DFT results

MnCr₂VO₈ [No. 65] was studied in r2SCAN+U, where its Mn-site V_zz equals -3.71 ×10²¹ V/m², its EFG asymmetry parameter η at the Mn site equals 0.25, its absolute value of eQV_zz/h at the manganese nucleus equals 29.6 MHz, its position of the highest-frequency peak in the manganese NQR spectrum equals 8.78 MHz, its Cr-site V_zz equals 5.65 ×10²¹ V/m² and its EFG asymmetry parameter η at the Cr site equals 0.79.
crystalline TaTiC2 on amorphous Al2O3 with 2 O/nm² between them was studied in DFT-r2SCAN (remark: a learned potential made the glass), where its vacuum work function of the electrode cleaved from the insulator equals 5.859 eV and its unrelaxed W_sep equals 3.045 J/m2.